r²SCAN shifted to the HSE06 gap predicts that lithium niobate-type zinc metagermanate has a refractive index at 589 nm (across c) of 2.01 and a refractive index at 589 nm (along c) of 1.99.
r²SCAN+rVV10 predicts that Cs2 H4 O6 Te1 in C2/c (remark: has imaginary modes) has a most imaginary phonon frequency of -34 cm-1 and a highest phonon frequency of 3225 cm-1.
GGA-PBEsol predicts that Ba2OsBiO6 in R-3 (at 6 GPa) (remark: not the ground state) has a net magnetic moment of 0.30 μB/atom.
r²SCAN+rVV10 gives the tetragonal GeO2 (110)/2H-AgAlO2 (10-10) interface a work of separation of 0.47 J/m², a shortest distance across of 2.48 Å and an interface dipole of -0.02 eV.
r²SCAN gives Ge substituting for C in Ta3AlC2 in P63/mmc (1 in 16) a substitution energy of 5.05 eV.
OFR2 predicts that Ni4 Si3 Sn1 in Cmm2 has a formation energy of -0.21 eV/atom.
the study of a defect (r²SCAN, against HSE06's band edges, with one trapped carrier's self-interaction removed) predicts that a missing Mg atom (VMg) in clinoenstatite-type magnesium metagermanate has a defect's formation energy in mid-gap, under the growth that favours it of 3.30 eV.
r²SCAN with HSE06 band edges predicts that Li substituting for Sr (LiSr) in strontium zirconate in Pnma has a zero phonon line (electron capture at charge 0) of 4.46 eV, a relaxation energy (electron capture at charge 0) of 1.19 eV, a mean phonon energy (electron capture at charge 0) of 53 meV, a lower bound on the Huang Rhys factor (electron capture at charge 0) of 22.7, a classical barrier to nonradiative capture (electron capture at charge 0) of 2.25 eV and an emission peak if radiative (electron capture at charge 0) of 3.27 eV.
r²SCAN predicts that As2 Sc3 in Pnma has a permittivity at 633 nm (ε1) of 6.6 and a permittivity at 633 nm (ε2) of 7.6.
r²SCAN predicts that TiRhPdSn in I-4m2 has a mean Bader charge (Ti) of 1.44 e, a mean Bader charge (Rh) of -0.93 e, a mean Bader charge (Pd) of -0.75 e and a mean Bader charge (Sn) of 0.25 e.
Measurements on UAs2 (P4/nmm) find a = 3.954, c = 8.116 Å (Cu2Sb type (C38), X-ray powder diffraction). vdW-DF3-opt2 predicts that uranium diarsenide in P4/nmm has a lattice constant a of 3.948 Å and a lattice constant c of 8.026 Å.
HSE predicts that a H interstitial (H_i) in monoclinic gallium telluride in C2/m has a transition level above valence band (+1/-1) of 0.96 eV and a transition level below conduction band (+1/-1) of 0.72 eV.
r²SCAN+rVV10 predicts that Cs3 Er2 Pu1 S6 in C2/m (remark: 4f levels left out) has an energy above hull of 4 meV/atom, a density of 5.64 g/cm³ and a net moment without 4f moments of 5 μB per formula unit.
r²SCAN+rVV10 predicts that Mg1 Te2 Zn1 in P3m1 has a field gradient Vzz (Mg) of 0.013 ×10²¹ V/m², a field gradient's asymmetry (Mg) of 0.00, a quadrupole coupling size (Mg) of 0.063 MHz, a highest NQR line (Mg) of 0.019 MHz, a field gradient Vzz (Zn) of -0.37 ×10²¹ V/m² and a field gradient's asymmetry (Zn) of 0.00.
r²SCAN+rVV10 predicts that C16H16CuN2O5 in P-1 has an elastic constant (C11) of 19.1 GPa, an elastic constant (C12) of 11.0 GPa, an elastic constant (C13) of 7.8 GPa, an elastic constant (C22) of 27.4 GPa, an elastic constant (C23) of 16.1 GPa and an elastic constant (C33) of 32.8 GPa.
r²SCAN+U predicts that perovskite thulium cobaltite (at T = 300 K) has a cubic forces at classical thermal displacements percent of harmonic of 14, a four phonon percent of heat carrying phonons scattering of 6 and a tunnelling percent of conductivity of 3.
GGA-PBEsol gives Ca3Ni7SiGe in R-3m (R-3m order with 100% unlike pairs) a density of states within about 0.4 eV of the Fermi level of 0.588 states/eV per atom, a shear modulus (Hill average) of 55.02 GPa, a Young's modulus (Hill average) of 141.5 GPa, a highest zone-centre vibration of the computed cell of 403.3 cm⁻¹, an energy relative to the R3m order of 0.065 meV/atom and a Poisson's ratio (Hill average) of 0.286.
GGA-PBEsol predicts that HfZr2Pt4Ge4 in Immm (at 2 GPa) has a volume of 16.7 Å³/atom.
r²SCAN gives Mn1 Ru5 V4 in P4/mmm a colour CIELAB (L*) of 83, a colour CIELAB (a*) of -2, a colour CIELAB (b*) of -1 and a colour CIELAB (C*) of 2.
r²SCAN predicts that GeSi2N4 in Fd-3m has a volume of 8.8 Å³/atom.
r²SCAN gives Ga4 Rh5 Sn1 in P4/mmm a unscreened plasma energy of free electrons of 4.16 eV, a least unscreened plasma energy over polarisations of 4.10 eV, a lowest plasmon of 19.30 eV, a sunlight absorbed by an opaque piece of 45 %, a daylight through a 10 nm film of 27 % and a width of hyperbolic range of 0.00 eV.
r²SCAN+rVV10 gives glassy Ge–Si–Te (28 at.% Ge, 36 at.% Si and 36 at.% Te) (remark: a learned potential made the glass) a density of 4.476 g/cm³, a Young's modulus of 41.842 GPa, a mean coordination of 3.273, a mean bond length of 2.503 Å and a formation energy of 0.103 eV/atom.
r²SCAN predicts that Al1 Ir2 Sc1 in P4/mmm has a mean interband ε2 from 800 to 2500 nm of 39.
HSE predicts that Y2NiAlO6 in P21/c has a calculated band gap of 2.32 eV.
WC predicts that In4 La1 Y1 in F-43m has a Poisson's ratio (Hill average) of 0.283, a longitudinal speed of sound in a polycrystal of 3.844 km/s, a transverse speed of sound in a polycrystal of 2.116 km/s and an elastic Debye temperature of 238.2 K.
r²SCAN shifted to the HSE06 gap gives Sr3HgPtO6 in R-3c a calculated onset above band gap of 0.91 eV, an onset of direct absorption at 10 per μm of 3.96 eV, a direct absorption at 589 nm of 0.00 per μm and an efficiency of an ideal solar cell 0.5 μm thick by direct absorption of 2.7 %.
r²SCAN+U gives MgV2O2F6 in P1 an other spins edge below the valence band top of 2.01 eV and an other spins edge above the conduction band bottom of 0.83 eV.
r²SCAN+rVV10 gives B27-titanium monoboride (uniaxial strain ε = +4.5% along [100]) a density of states within about 0.2 eV of the Fermi level of 0.461 states/eV per atom, an energy relative to the unstrained cell of 25.45 meV/atom and a uniaxial stress, positive in tension of 16.88 GPa.
r²SCAN predicts that FeCuZn2 in P4/mmm has an elastic constant (C11) of 238 GPa, an elastic constant (C12) of 38.6 GPa, an elastic constant (C13) of 119 GPa, an elastic constant (C33) of 164 GPa, an elastic constant (C44) of 84.1 GPa and an elastic constant (C66) of 13.7 GPa.
r²SCAN+rVV10 predicts that SbSe2 in C2/m (at 300 K) has a median speed (heat carriers along the worst direction) of 1.0 km/s and a median lifetime (heat carriers along the worst direction) of 17 ps.
r²SCAN predicts that Y2Mg3Ni2 in C2/m has a field gradient Vzz (Y) of 2.34 ×10²¹ V/m², a field gradient's asymmetry (Y) of 0.89, a field gradient Vzz (Ni) of -3.91 ×10²¹ V/m², a field gradient's asymmetry (Ni) of 0.40, a quadrupole coupling size (Ni) of 15.3 MHz and a highest NQR line (Ni) of 7.85 MHz.
HSE gives Cu3ZnNi4V16O48 in C2 a formation energy of -2.15 eV/atom.